First-principles data

Within PBEsol+DMFT at 600 K, orthorhombic Y₃RuO₇ in C222₁ is found to have a magnetic-ion PDOS normalized to the total DOS at the poorer DMFT gap edge (0 when the gap is absent or determined by a wide band) of 70 %.
Within PBEsol+DMFT at 600 K with a fixed double counting, NiPd6In in Fm-3m (double counting: fixed, kelvin: 600) is found to have a magnetic-ion PDOS normalized to the total DOS at the poorer DMFT gap edge (0 when the gap is absent or determined by a wide band) of 0.00 %.
Within PBEsol+DMFT at 600 K with a fixed double counting, Co2Pd3 in R-3m is found to have a magnetic-ion PDOS normalized to the total DOS at the poorer DMFT gap edge (0 when the gap is absent or determined by a wide band) of 0.00 %.
Within PBEsol+DMFT at 600 K with a fixed double counting, Ni2Pd4In in Cmmm (double counting: fixed, bands: pbesol, kelvin: 600) is found to have a magnetic-ion PDOS normalized to the total DOS at the poorer DMFT gap edge (0 when the gap is absent or determined by a wide band) of 0.00 %.
Within PBEsol+DMFT at 600 K with a fixed double counting, hexagonal HfCrAs in P6̄2m (double counting: fixed, bands: pbesol, kelvin: 600) is found to have a magnetic-ion PDOS normalized to the total DOS at the poorer DMFT gap edge (0 when the gap is absent or determined by a wide band) of 0.00 %.
tetragonal MnCo₂Ga₃ in P4/mmm was studied in r2SCAN+DMFT at 600 K with a fixed double counting, where its magnetic-ion PDOS normalized to the total DOS at the poorer DMFT gap edge (0 when the gap is absent or determined by a wide band) equals 0.00 %.
Within PBEsol+DMFT at 600 K, orthorhombic Cu₃ScO₆ in Cmmm is found to have a magnetic-ion PDOS normalized to the total DOS at the poorer DMFT gap edge (0 when the gap is absent or determined by a wide band) of 0.00 %.
Within PBEsol+DMFT at 600 K with a fixed double counting, orthorhombic Mn₃Fe in Immm (double counting: fixed, bands: pbesol, kelvin: 600) is found to have a magnetic-ion PDOS normalized to the total DOS at the poorer DMFT gap edge (0 when the gap is absent or determined by a wide band) of 0.00 %.
Within r2SCAN+DMFT at 600 K with a fixed double counting, trigonal NbV₂Se₆ in P3̄1m (double counting: fixed, bands: r2scan, kelvin: 600) is found to have a magnetic-ion PDOS normalized to the total DOS at the poorer DMFT gap edge (0 when the gap is absent or determined by a wide band) of 0.00 %.
cubic TiMnRuGa in F4̄3m (double counting: fixed, bands: pbesol, kelvin: 600) was studied in PBEsol+DMFT at 600 K with a fixed double counting, where its magnetic-ion PDOS normalized to the total DOS at the poorer DMFT gap edge (0 when the gap is absent or determined by a wide band) equals 0.00 %.
tetragonal Mn₅B₃ in I4/mcm was studied in PBEsol+DMFT at 600 K with a fixed double counting, where its magnetic-ion PDOS normalized to the total DOS at the poorer DMFT gap edge (0 when the gap is absent or determined by a wide band) equals 0.00 % and its average long-lived magnetic moment of the Mn atoms from DMFT equals 1.16 μ_B.
Within r2SCAN+DMFT at 600 K with a fixed double counting, trigonal Fe₂Si in P3̄m1 is found to have a magnetic-ion PDOS normalized to the total DOS at the poorer DMFT gap edge (0 when the gap is absent or determined by a wide band) of 0.00 %.
Within r2SCAN+DMFT at 600 K with a fixed double counting, rhombohedral Hf₂Zr₂Mn₆InGa in R3̄m is found to have a magnetic-ion PDOS normalized to the total DOS at the poorer DMFT gap edge (0 when the gap is absent or determined by a wide band) of 0.00 %.
Within PBEsol+DMFT at 600 K with a fixed double counting, beta-MoGe2 in I4/mmm is found to have a magnetic-ion PDOS normalized to the total DOS at the poorer DMFT gap edge (0 when the gap is absent or determined by a wide band) of 0.00 %.
tetragonal Nb₂Mo₂Mn₈InAlSn₂ in P4/mmm (double counting: fixed, bands: r2scan, kelvin: 600) was studied in r2SCAN+DMFT at 600 K with a fixed double counting, where its magnetic-ion PDOS normalized to the total DOS at the poorer DMFT gap edge (0 when the gap is absent or determined by a wide band) equals 0.00 %.
Within r2SCAN+DMFT at 600 K, MnNb6O4 in P4/mmm (double counting: following, bands: r2scan, kelvin: 600) is found to have a magnetic-ion PDOS normalized to the total DOS at the poorer DMFT gap edge (0 when the gap is absent or determined by a wide band) of 0.00 %.
Within r2SCAN+DMFT at 600 K with a fixed double counting, orthorhombic CoRhGe in Pnma (double counting: fixed, bands: r2scan, kelvin: 600) is found to have a magnetic-ion PDOS normalized to the total DOS at the poorer DMFT gap edge (0 when the gap is absent or determined by a wide band) of 0.00 %.
Within r2SCAN+DMFT at 600 K with a fixed double counting, Fe7Co3Al10 in P4/mmm is found to have a magnetic-ion PDOS normalized to the total DOS at the poorer DMFT gap edge (0 when the gap is absent or determined by a wide band) of 0.00 %.
orthorhombic TlNiO₃ in Pnma (double counting: following, bands: r2scan, kelvin: 600) was studied in r2SCAN+DMFT at 600 K, where its magnetic-ion PDOS normalized to the total DOS at the poorer DMFT gap edge (0 when the gap is absent or determined by a wide band) equals 0.00 %.
Within PBEsol+DMFT at 600 K with a fixed double counting, η-Nb3Fe3N in Fd-3m (double counting: fixed, bands: pbesol, kelvin: 600) is found to have a magnetic-ion PDOS normalized to the total DOS at the poorer DMFT gap edge (0 when the gap is absent or determined by a wide band) of 0.00 %.
rhombohedral Na₄PbTi₃(CN₂)₈ in R3̄m (double counting: fixed, bands: pbesol, kelvin: 600) was studied in PBEsol+DMFT at 600 K with a fixed double counting, where its magnetic-ion PDOS normalized to the total DOS at the poorer DMFT gap edge (0 when the gap is absent or determined by a wide band) equals 0.00 %.
cubic NbN was studied in PBEsol+DMFT at 600 K, where its magnetic-ion PDOS normalized to the total DOS at the poorer DMFT gap edge (0 when the gap is absent or determined by a wide band) equals 0.00 %.
Y2FeRu in I4/mmm (double counting: fixed, bands: r2scan, kelvin: 600) was studied in r2SCAN+DMFT at 600 K with a fixed double counting, where its magnetic-ion PDOS normalized to the total DOS at the poorer DMFT gap edge (0 when the gap is absent or determined by a wide band) equals 0.00 %.
TiMn2 in P63/mmc (double counting: fixed, bands: pbesol, kelvin: 600) was studied in PBEsol+DMFT at 600 K with a fixed double counting, where its magnetic-ion PDOS normalized to the total DOS at the poorer DMFT gap edge (0 when the gap is absent or determined by a wide band) equals 0.00 %.